Cd2ZnSeTe2 (space group I-4m2) by DFT-PBEsol (remark: without LO-TO splitting) => highest zone-center phonon frequency 186 cm⁻¹
LaAg4In (space group F-43m) by DFT-PBE => calculated least direct gap 0.53 eV